First-principles data

CaRh6As4 (#187) / the RPA on formation and cohesion (on PBEsol's orbitals) (remark: from grey As) / formation energy by the RPA: -0.67 eV per atom
PdSn (#194) / the RPA on formation and cohesion (on PBEsol's orbitals) (remark: from white Sn) / formation energy by the RPA: -0.57 eV per atom
YPtP (#194) / the RPA on formation and cohesion (on PBEsol's orbitals) / formation energy by the RPA: -1.42 eV per atom